Simulation summary

When NaTlS2 in R-3m, No. 166 is calculated with r2SCAN meta-GGA, the ρ is 5.44 g/cm3, the energy above the convex hull of competing phases is 6 meV atom⁻¹ and the cohesive energy per atom is 2.95 eV per atom.